CaPb₅Br₁₂ (space group C2/m, monoclinic) / r²SCAN+rVV10 / volume of the conventional unit cell (36 atoms) 1247 Å³ / volume per atom 34.63 Å³
Cd₂Mg₆S₅Te₃ (space group P3m1, trigonal) / HSE06 / conventional cell volume 432.7 Å³ / number of formula units Z 1
Ta2Ti3Ge (space group R-3m) / MACE-MPA-0 (machine-learned potential) / unit-cell volume (hexagonal axes) 297.2 Å³ / number of formula units Z 3
Mg₂CdZnS₄ (space group P3m1, trigonal) / HSE06 / unit cell volume 362.4 Å³ / number of formula units Z 2 / volume per atom 22.65 Å³